Simulation summary

Within r2SCAN+SOC, electron transport in Cs2F6Pt (#164) (remark: The electrons are so heavy that they may hop rather than move in bands, which the calculation assumes) is found to have a peak relaxation-time-normalized power factor at 300 K of 8.8 ×10¹⁰ W/(m K² s), a peak relaxation-time-normalized power factor at 600 K of 8.0 ×10¹⁰ W/(m K² s) and a peak relaxation-time-normalized power factor at 900 K of 6.3 ×10¹⁰ W/(m K² s).

Within r2SCAN+SOC, Bi2IS4Sb (#12) is found to have a SOC-induced valence-band spin splitting of 0.00 meV, a valence-band spin-splitting strength α_v of 0.00 eV Å, a spin splitting of the conduction band of 0.00 meV and a CB spin-splitting coefficient α of 0.00 eV Å.

Measurements on Al0.5In0.5N (alloy, wurtzite, P63mc) find an optical gap of 2.56 eV (film, sputtered on sapphire, degenerate n-type 10^20-10^21 cm-3, Burstein-Moss shifted). Within hybrid DFT (HSE06), InAlN2 (P3m1) (+0.8% uniaxial strain along [1-100]) is found to have a computed min. direct gap of 2.070 eV.

O7STeTh (#14) was studied in r2SCAN shifted to the HSE06 gap, where its zero-frequency electronic refractive index equals 1.84, its electronic contribution to the dielectric constant equals 3.39, its optical constant n at 589 nm equals 1.87, its long-wavelength birefringence equals 0.052, its refractive-index anisotropy at 589 nm equals 0.058 and its constringence equals 42.

Within r2SCANh, AlSb is found to have a magnetization M of 0.00 Bohr magnetons per atom.

IrRu (P-3m1) was studied in DFT (r2SCAN), where its theoretical density equals 17.55 g/cc, its mean nearest-neighbor separation equals 2.658 Å, its a-axis length equals 2.719 Å, its unit-cell parameter c equals 17.34 Å and its mean bond length between the Ir site and its 12 nearest neighbours equals 2.715 Å.

Ag2Cu5Pd2 (#12) was studied in DFT (r2SCAN), where its intensity reflection coefficient at 450 nm equals 54 %, its intensity reflection coefficient at 550 nm equals 60 %, its intensity reflection coefficient at 633 nm equals 65 % and its intensity reflection coefficient at 650 nm equals 66 %.

Pnma TiSi(001) on F-43m ThNiSn(110) was studied in r2SCAN+rVV10, where its minimum distance across the interface d_min equals 2.29 Å and its interface dipole potential equals 0.543 eV.

C6H18I4N2Pb (#14) was studied in r2SCAN+rVV10, where its energy above the convex hull equals 42 meV atom⁻¹, its cohesive energy equals 3.77 eV/atom, its theoretical density equals 3.30 g/cc and its ΔE_f with SOC equals -0.316 eV/atom.

Li5OsO5 (C2/m) was studied in DFT (r2SCAN), where its volume equals 9.3 Å3/atom.

A (001)-oriented surface of Al8PdY2 (#123) (Al-terminated, with Y beneath) was studied in DFT (r2SCAN), where its WF equals 3.25 eV.

LaNbS4 (#13) was studied in r2SCAN+rVV10, where its magnetization M equals 0.00 Bohr magnetons per atom.

amorphous Al44Si26B18Mg12 oxynitride with 8% N was studied in r2SCAN+rVV10 (remark: a learned potential made the glass), where its average Born effective charge of Al equals 2.75 e, its average Born effective charge of B equals 2.06 e, its average Born effective charge of Mg equals 2.07 e, its average Born effective charge of N equals -1.99 e, its average Born effective charge of O equals -1.73 e and its average Born effective charge of Si equals 3.15 e.

Li4Sr3Si2N6 (C2/m) was studied in an estimate of Ce³⁺'s light (r2SCAN+U ΔSCF and a learned potential's force constants), where its estimated Ce³⁺ Stokes shift equals 0.21 eV and its estimated bandwidth of each component of the Ce³⁺ emission doublet at 300 K equals 193 meV.

Within DFT (r2SCAN), FeLi4N2 (#2) is found to have an elastic tensor component C11 of 71.1 GPa, an elastic tensor component C12 of 44.8 GPa, an elastic tensor component C13 of 22.8 GPa, an elastic tensor component C22 of 91.4 GPa, an elastic tensor component C23 of 33.5 GPa and an elastic tensor component C33 of 105 GPa.

The (001) surface of tetragonal BaNi2As2 (I4/mmm) (ending in half a plane of Ba over As) was studied in DFT (r2SCAN), where its WF equals 1.21 eV.